Simulation summary

With rVV10, we obtain for TaNbIn (space group I4mm) a volume of the unit cell (6 atoms) of 119.1 Å³.
With r2SCAN meta-GGA, we obtain for half-Heusler ScNiBi a cell volume (Z = 4) of 240.2 Å³ and a volume per atom of 20.02 Å³.
With PET-MAD-S 1.6 (machine-learned potential), we obtain for ScInGaN$_3$ (space group P3m1) a unit-cell volume (Z = 1) of 82.85 Å³.
Calculations on CsKF2 (space group P4/mmm) with DFT-LDA yield a volume of the unit cell of 85.50 Å³, a number of formula units Z of 1 and a volume per atom of 21.38 Å³.
With r2SCAN meta-GGA, we obtain for SnCdSe$_2$ (space group P3m1) a unit cell volume (12 atoms) of 392.1 Å³.
With r2SCAN+rVV10, we obtain for Pb$_3$ZrO$_5$ (space group Pca2$_1$) a unit cell volume (Z = 4) of 632.2 Å³.
With MACE-MPA-0 (machine-learned potential), we obtain for GaScO$_3$ (space group R3m) a volume of the conventional unit cell (hexagonal axes, 15 atoms) of 179.4 Å³ and a volume per atom of 11.96 Å³.
With TM, we obtain for Ni$_2$CuAl (space group Pmmm) a cell volume of 44.80 Å³, a number of atoms in the cell of 4 and a volume per atom of 11.20 Å³.
Calculations on Y3NiB7 (space group Cmcm) with DFT (PBE) yield a cell volume V (Z = 4) of 504.2 Å³.
Calculations on Au$_2$AgSn (space group P-6m2) with r2SCAN meta-GGA yield a unit cell volume (4 atoms) of 87.15 Å³.
With DFT-LDA, we obtain for vanadium (V) (space group Im-3m) a cell volume V (2 atoms) of 25.34 Å³.
With EAM (force field), we obtain for WCo$_4$Al (space group P-3m1) a unit cell volume of 157.2 Å³, a number of atoms in the cell of 12 and a volume per atom of 13.10 Å³.